[DFT-r2SCAN] B25 Mg2 (001) (space group P4̄n2), top layer 2 B, then 10 B and, on the other side, top layer Mg, then 2 B: surface energy γ̄ (mean of top and bottom surfaces) = 2.94 J/m^2, azimuthally averaged mean surface stress (tensile > 0) = -0.7 N/m
[DFT-r2SCAN] Co2 La3 Sn7 (001) (space group Cmmm), top layer La₂Sn₃, then LaCo₂Sn₄ and, on the other side, top layer LaCo₂Sn₄, then La₂Sn₃: surface energy γ̄ (mean of top and bottom surfaces) = 0.98 J/m^2, azimuthally averaged mean surface stress (tensile > 0) = 0.9 N/m